Simulation summary

At the PET-OMat-S (machine-learned potential) level, tetragonal Al₃ReTi₂Sc₂ (I-4m2) shows a cell volume (Z = 2) of 274.9 Å³ and a volume per atom of 17.18 Å³. At the DFT (r2SCAN) level, cubic UNiBa₂O₆ (Fm-3m) shows a cell volume of 578.4 Å³, a number of formula units Z of 4 and a volume per atom of 14.46 Å³. According to DFT (PBEsol), rhombohedral PtNi (R-3m) has a cell volume (hexagonal axes) of 77.99 Å³, a number of formula units Z of 3 and a volume per atom of 13.00 Å³. According to r2SCAN+rVV10, tetragonal Sn₂InCl₅ (I4/mcm) has a cell volume (32 atoms) of 865.0 Å³. At the DFT (LDA) level, GaAlP2 (P3m1) shows a cell volume of 80.32 Å³ and a number of formula units Z of 1. At the DFT (PBE) level, tetragonal Ti₅C₂N₃ (I4/mmm) shows a cell volume of 196.2 Å³ and a number of formula units Z of 2. According to PET-OMat-S (machine-learned potential), In4P2AsBi (P1) has a cell volume (Z = 1) of 243.1 Å³. At the DFT (PBEsol) level, cubic SnCsCl₃ shows a cell volume (Z = 1) of 168.7 Å³.